Na₂Ag₂TiS₄ (sodium silver titanium sulfide) in I4̄2m | r2SCAN+rVV10 | nearest neighbours (Ti–S): 2.28 Å | nearest neighbours (Ag–S): 2.56 Å | nearest neighbours (Na–S): 2.69 Å